Simulation summary

MoAt₃ (P6₃/mcm, hexagonal) / r2SCAN+rVV10 / volume of the unit cell 309.4 Å³ / number of formula units Z 2
KSnSb (P63mc) / DFT (LDA) / unit cell volume (Z = 2) 202.9 Å³ / volume per atom 33.82 Å³
NbTiMo₂Si₈ (Pm, monoclinic) / DFT-r2SCAN / unit cell volume 168.9 Å³ / number of formula units Z 1
La₃Ga₅HfO₁₄ (P321, trigonal) / DFT-r2SCAN / cell volume V (Z = 1) 308.0 Å³
ordered In₀.₅Ga₁.₅Te₅ (Cm, monoclinic) / PET-OMAD-S+D3(BJ) (machine-learned potential) / unit cell volume 816.1 Å³ / number of atoms in the cell 28
LaCu₂ (P6/mmm, hexagonal) / DFT-PBEsol / cell volume V (3 atoms) 59.42 Å³
Ti₃TaIn₂ (P3̄m1, trigonal) / DFT-PBEsol / volume of the unit cell 106.7 Å³ / number of atoms in the cell 6 / volume per atom 17.79 Å³
SrHf₂N₃ (P3̄m1, trigonal) / DFT-r2SCAN / unit cell volume 79.62 Å³ / number of formula units Z 1 / volume per atom 13.27 Å³
Zr4HfSiN2 (P-6m2) / SevenNet-0 (machine-learned potential) / unit cell volume 136.6 Å³ / number of formula units Z 1 / volume per atom 17.08 Å³
3R-WS2 (R3m) / DFT (LDA) / volume of the conventional unit cell (hexagonal axes, Z = 3) 152.0 Å³ / volume per atom 16.89 Å³
Hg3TiMoO2F8 (P21) / DFT-r2SCAN / volume of the conventional unit cell 519.6 Å³ / number of formula units Z 2 / volume per atom 17.32 Å³
Sc₅Zr₃N₈ (R3̄m, rhombohedral) / DFT-PBEsol / unit cell volume (hexagonal axes, Z = 3) 545.8 Å³
LiH3SO (C2/m) / rev-vdW-DF2 / unit-cell volume 275.5 Å³ / number of formula units Z 4
SrCaRu₂O₆ (I4̄2m, tetragonal) / DFT-PBEsol / volume of the conventional unit cell 231.7 Å³ / number of formula units Z 2
Fe₃Rh₄Zn (Pmmm, orthorhombic) / DFT-r2SCAN / conventional cell volume (8 atoms) 107.1 Å³
K4NiSb2S8 (P-1) / HISS+SOC / volume of the conventional unit cell (15 atoms) 437.6 Å³
magnesium orthotellurate (R3̄, rhombohedral) / HSE06+D3 / conventional cell volume (hexagonal axes, Z = 6) 640.8 Å³
Zr2GeSiO8 (Pm) / DFT-PBEsol / unit cell volume 128.1 Å³ / number of atoms in the cell 12
C₃₈H₃₂Cl₄Si₂ (P1̄, triclinic) / r2SCAN+rVV10 / conventional cell volume 823.8 Å³ / number of formula units Z 1
Pt₃Ni₂Ag (P4/mmm, tetragonal) / DFT-r2SCAN (remark: doubtful) / cell volume V (Z = 1) 84.92 Å³
AlGe₂As (Pmn2₁, orthorhombic) / r2SCAN+rVV10 / unit cell volume (8 atoms) 182.8 Å³ / volume per atom 22.85 Å³
Al₆ON₃ (P3m1, trigonal) / DFT-r2SCAN / cell volume (20 atoms) 236.6 Å³
TiLi (P4/nmm, tetragonal) / DFT-PBEsol / unit cell volume (Z = 2) 72.18 Å³
PdAs2 (C2/c) / PET-OMat-S (machine-learned potential) / cell volume (Z = 4) 246.6 Å³
NbPt₂ (Immm, orthorhombic) / MACE-MPA-0 (machine-learned potential) / cell volume 97.72 Å³ / number of atoms in the cell 6
ordered Nb₀.₅Ta₀.₅C (P4/mmm, tetragonal) / MACE-MPA-0 (machine-learned potential) / volume of the conventional unit cell 45.24 Å³ / number of atoms in the cell 4
AuAl₂S₃I (Cm, monoclinic) / DFT-r2SCAN / unit cell volume (14 atoms) 338.7 Å³ / volume per atom 24.19 Å³
ordered CoIr₂Ga₀.₅Al₀.₅ (P4/mmm, tetragonal) / DFT-PBEsol / volume of the conventional unit cell (8 atoms) 104.7 Å³
ordered WSe₀.₂₅S₁.₇₅ (R3m, rhombohedral) / GFN1-xTB (tight binding) / unit cell volume (hexagonal axes) 615.6 Å³ / number of atoms in the cell 36
ordered Mg₀.₈Zn₀.₂O (I4/m, tetragonal) / MACE-MPA-0 (machine-learned potential) / volume of the conventional unit cell 194.8 Å³ / number of atoms in the cell 20 / volume per atom 9.738 Å³
BaPbSn₂O₆ (I4̄2m, tetragonal) / DFT-PBE / cell volume V 287.4 Å³ / number of atoms in the cell 20
tetratantalum hafnium pentacarbide (R3̄m, rhombohedral) / DFT-r2SCAN / unit cell volume (hexagonal axes, Z = 3) 340.5 Å³